Calculated properties

Zr5Ru3 (P4/mmm)
functional: DFT (r2SCAN)
E_hull: 22 meV atom⁻¹
cohesive energy: 6.44 eV atom⁻¹
D(E_F): 0.65 per eV per atom
unenhanced Sommerfeld coefficient γ: 12.24 mJ/(mol K²)
crystal density: 8.48 g/cc

RhZn2Al6 (P-62m)
functional: DFT (r2SCAN)
E_hull: 71 meV atom⁻¹
cohesive energy: 3.57 eV atom⁻¹
D(E_F): 0.31 per eV per atom
unenhanced Sommerfeld coefficient γ: 6.57 mJ/(mol K²)
crystal density: 4.78 g/cc

CdSe (Fm-3m)
functional: DFT (r2SCAN)
E_hull: 104 meV atom⁻¹
cohesive energy: 2.46 eV atom⁻¹
D(E_F): 0.04 per eV per atom
unenhanced Sommerfeld coefficient γ: 0.18 mJ/(mol K²)
crystal density: 6.92 g/cc
experiment: CdSe (P63mc): cohesive energy 484 kJ/mol (heats of formation); CdSe (hexagonal, P63mc): density 5.68 g/cm³ (single crystal, 293 K)

Y4PdZn3 (P4/mmm)
functional: DFT (r2SCAN)
E_hull: 3 meV atom⁻¹
cohesive energy: 3.64 eV atom⁻¹
D(E_F): 0.74 per eV per atom
unenhanced Sommerfeld coefficient γ: 13.92 mJ/(mol K²)
crystal density: 6.13 g/cc

Ca2Pd5In (I4/mmm)
functional: DFT (r2SCAN)
E_hull: 62 meV atom⁻¹
cohesive energy: 4.02 eV atom⁻¹
D(E_F): 0.22 per eV per atom
unenhanced Sommerfeld coefficient γ: 4.24 mJ/(mol K²)
crystal density: 8.49 g/cc

AcScRuO6 (P312)
functional: DFT (r2SCAN)
E_hull: 55 meV atom⁻¹
cohesive energy: 5.96 eV atom⁻¹
D(E_F): 0.50 per eV per atom
unenhanced Sommerfeld coefficient γ: 10.62 mJ/(mol K²)
crystal density: 6.03 g/cc
heat of formation with spin-orbit effects included: -2.525 eV atom⁻¹

Ti2Bi (Cmcm)
functional: DFT (r2SCAN)
E_hull: 72 meV atom⁻¹
cohesive energy: 4.06 eV atom⁻¹
D(E_F): 0.78 per eV per atom
unenhanced Sommerfeld coefficient γ: 5.52 mJ/(mol K²)
crystal density: 8.59 g/cc
heat of formation with spin-orbit effects included: -0.140 eV atom⁻¹

YPt2Cu3 (Imm2)
functional: DFT (r2SCAN)
E_hull: 21 meV atom⁻¹
cohesive energy: 5.11 eV atom⁻¹
D(E_F): 0.22 per eV per atom
unenhanced Sommerfeld coefficient γ: 3.06 mJ/(mol K²)
crystal density: 11.73 g/cc
heat of formation with spin-orbit effects included: -0.572 eV atom⁻¹

K3Pa3PuTe8 (R-3m)
functional: r²SCAN+rVV10
E_hull: 30 meV atom⁻¹
cohesive energy: 4.34 eV atom⁻¹
D(E_F): 0.62 per eV per atom
unenhanced Sommerfeld coefficient γ: 21.8 mJ/(mol K²)
crystal density: 6.07 g/cc
heat of formation with spin-orbit effects included: -1.186 eV atom⁻¹

Ag8Ga2Sn (Imm2)
functional: DFT (r2SCAN)
E_hull: 50 meV atom⁻¹
cohesive energy: 2.86 eV atom⁻¹
D(E_F): 0.27 per eV per atom
unenhanced Sommerfeld coefficient γ: 7.0 mJ/(mol K²)
crystal density: 9.37 g/cc
heat of formation with spin-orbit effects included: 0.038 eV atom⁻¹

SrPt2SnSb (P2_1/m)
functional: DFT (r2SCAN)
E_hull: 16 meV atom⁻¹
cohesive energy: 4.67 eV atom⁻¹
D(E_F): 0.40 per eV per atom
unenhanced Sommerfeld coefficient γ: 4.70 mJ/(mol K²)
crystal density: 10.32 g/cc
heat of formation with spin-orbit effects included: -0.852 eV atom⁻¹

CaLaNi2 (R3m)
functional: r²SCAN+rVV10
E_hull: 53 meV atom⁻¹
cohesive energy: 4.22 eV atom⁻¹
D(E_F): 0.70 per eV per atom
unenhanced Sommerfeld coefficient γ: 6.56 mJ/(mol K²)
crystal density: 4.83 g/cc